* β-Ga<sub>2</sub>O<sub>3</sub>(001) covered by VNi<sub>3</sub>: r2SCAN with HSE06 band edges (remark: this method failed its lab check) Schottky barrier to the conduction band 0.19 eV, Schottky barrier to the valence band 4.00 eV
* Au2Ga on Ga2AsP(110): r2SCAN with HSE06 band edges (remark: this method failed its lab check) Schottky barrier to the conduction band 1.29 eV, Schottky barrier to the valence band 0.52 eV
* Ti<sub>2</sub>GaN(0001)/MgSiAs<sub>2</sub>(110), fit 2: r2SCAN+rVV10 with HSE06 band edges (remark: this method failed a lab check: a barrier's change between two metals on one substrate) Schottky barrier to the conduction band 0.379 eV, Schottky barrier to the valence band 1.38 eV
* Y<sub>4</sub>C<sub>5</sub>(110)/SrGeO<sub>3</sub>(10-1): r2SCAN+rVV10 with HSE06 band edges (remark: this method failed a lab check: a barrier's change between two metals on one substrate) Schottky barrier to the conduction band 0.41 eV, Schottky barrier to the valence band 4.86 eV
* ZnO(10-10) covered by HfSi: r2SCAN with HSE06 band edges (remark: this method failed its lab check) Schottky barrier to the conduction band -0.20 eV, Schottky barrier to the valence band 2.70 eV
* AlGaN<sub>2</sub>(0001) covered by Cr: r2SCAN with HSE06 band edges (remark: this method failed its lab check) Schottky barrier to the conduction band 1.48 eV, Schottky barrier to the valence band 2.70 eV
* 6H-SiC(000-1) covered by Ni: r2SCAN with HSE06 band edges (remark: this method failed its lab check) Schottky barrier to the conduction band 1.34 eV, Schottky barrier to the valence band 1.57 eV; vs experimental value: Ni on SiC (6H): Schottky barrier for electrons 1.76 eV ((000-1) face, 300 K, n-type, C face, C-V), Schottky barrier for holes 1.62 eV (300 K, p-type, linear fit in T, I-V)
* Ti(10-10)/RuSi(100): r2SCAN+rVV10 with HSE06 band edges (remark: this method failed a lab check: a barrier's change between two metals on one substrate) Schottky barrier to the conduction band 0.42 eV, Schottky barrier to the valence band 0.28 eV
* Ga<sub>2</sub>AsP(001) covered by Pt: r2SCAN with HSE06 band edges (remark: this method failed a lab check: a barrier's change between two contacts on one III–V crystal; this method failed a lab check: a barrier's change between two nitrides or other such compounds on Si or Ge) Schottky barrier to the conduction band 1.23 eV, Schottky barrier to the valence band 0.58 eV
* Fm-3m Ir(111) on R-3m AgScO2(01-12): r2SCAN+rVV10 with HSE06 band edges (remark: this method failed a lab check: a barrier's change between two metals on one substrate) Schottky barrier to the conduction band 1.74 eV, Schottky barrier to the valence band 1.78 eV
* Pt(111)/Pr<sub>2</sub>O<sub>2</sub>S(01-11), fit 2: r2SCAN+rVV10 with HSE06 band edges (remark: this method failed a lab check: a barrier's change between two metals on one substrate; 4f levels left out) Schottky barrier to the conduction band 2.23 eV, Schottky barrier to the valence band 1.65 eV
* 1L PdSe<sub>2</sub> supported on Rh(100): r2SCAN+rVV10 with HSE06 band edges (remark: the sheet didn't stay whole; this method failed a lab check: a barrier's change between two contacts, against spectra) Schottky barrier to the conduction band 0.937 eV, Schottky barrier to the valence band 1.308 eV